| compound | symmetry | theory | remark | result |
|---|---|---|---|---|
| TaNb5CN2 | Cm | PBE | - | cell volume V 246.6 Å³; number of atoms in the cell 18 |
| Ba3In2O6 | I4/mmm | MACE-MPA-0 (machine-learned potential) | - | conventional cell volume (22 atoms) 398.3 Å³ |
| Ba3NP | P63/mmc | r2SCAN+SOC | - | unit cell volume (Z = 2) 295.6 Å³; volume per atom 29.56 Å³ |
| chalcopyrite magnesium silicon arsenide | I-42d | r2SCANh | - | unit cell volume 371.8 Å³; number of atoms in the cell 16 |
| NiCuAl3 | R3m | EAM (force field) | doubtful: it relaxed to a cell whose proportions differ from the given one's by over 8% | volume of the conventional unit cell (hexagonal axes) 220.1 Å³; number of atoms in the cell 15 |
| PtPd6Cu | Fm-3m | r2SCAN | - | volume of the conventional unit cell (32 atoms) 466.6 Å³; volume per atom 14.58 Å³ |
| NbCo3NiAg | R3m | PET-OMat-S (machine-learned potential) | - | volume of the unit cell (hexagonal axes) 230.5 Å³; number of atoms in the cell 18; volume per atom 12.81 Å³ |
| K2NaYCl6 | R-3 | r2SCAN | - | unit cell volume (hexagonal axes) 859.0 Å³; number of formula units Z 3; volume per atom 28.63 Å³ |
| W5TiN6 | P3m1 | rMS-RPBEl | - | cell volume V (Z = 1) 141.6 Å³ |
| Sn2SiO4 | C2/c | r2SCAN+U | - | unit cell volume 495.6 Å³; number of formula units Z 4 |
| TiMo | Pm-3m | PET-MAD-S 1.6 (machine-learned potential) | - | unit cell volume 31.68 Å³; number of atoms in the cell 2; volume per atom 15.84 Å³ |
| TiMoN2 | P-3m1 | r2SCAN | - | volume of the conventional unit cell (Z = 1) 39.31 Å³ |
| YTaBr4Cl4 | P2 | PBE+D3(BJ) | - | unit cell volume 305.6 Å³; number of atoms in the cell 10 |
| calcium metatantalate | P4_2/mnm | PBE | - | cell volume V (Z = 2) 228.9 Å³ |
| LaCoAlGa | Cmc2_1 | r2SCAN | - | cell volume V (16 atoms) 301.6 Å³ |
| CaSnZr2S6 | P4/mmm | PBE | - | cell volume (Z = 1) 247.5 Å³ |
| Al3PAs2 | Imm2 | r2SCAN | - | cell volume V 264.4 Å³; number of atoms in the cell 12 |
| WZ gallium arsenide | - | r2SCAN+rVV10 | - | volume of the conventional unit cell 90.15 Å³; number of atoms in the cell 4 |
| tetragonal Nb5Ge3 | - | PET-MAD-S 1.6 (machine-learned potential) | - | unit-cell volume 539.1 Å³; number of formula units Z 4 |
| Sn3Te2Se | R32 | optB88-vdW | - | unit-cell volume (hexagonal axes) 589.3 Å³; number of atoms in the cell 18 |
| L10 NiCu | P4/mmm | PBEsol | - | unit-cell volume 21.55 Å³; number of atoms in the cell 2; volume per atom 10.77 Å³ |
| fcc titanium | - | rev-vdW-DF2 | - | unit cell volume (4 atoms) 68.09 Å³ |
| Hf36GaSn18P17 | P-3m1 | r2SCAN | - | unit cell volume (Z = 1) 1479 Å³ |
| BaRu2O6 | Pbam | MACE-MPA-0 (machine-learned potential) | - | unit-cell volume (18 atoms) 242.4 Å³ |
| La2InGaO6 | R-3 | MACE-MPA-0 (machine-learned potential) | - | volume of the conventional unit cell (hexagonal axes) 397.3 Å³; number of formula units Z 3 |
| RbCu2TaS4 | Pma2 | r2SCAN | - | unit cell volume (Z = 2) 427.4 Å³ |
| Cu3Au-type MnNi3 | - | PBEsol | - | cell volume 43.05 Å³; number of formula units Z 1; volume per atom 10.76 Å³ |
| CoNi2Sn4 | C2/m | PBEsol | - | unit cell volume 243.1 Å³; number of formula units Z 2; volume per atom 17.36 Å³ |
| C15 LaMg2 | - | r2SCAN | - | volume of the conventional unit cell (Z = 8) 679.7 Å³ |
| Sc4As3Se | Cmmm | r2SCAN | - | unit-cell volume 327.4 Å³; number of formula units Z 2; volume per atom 20.46 Å³ |
| Fe2Pt | P-3m1 | MEAM (force field) | - | unit cell volume 76.39 Å³; number of formula units Z 2 |
| CaGe2As2 | R-3m | r2SCAN | - | unit cell volume (hexagonal axes, Z = 3) 338.1 Å³ |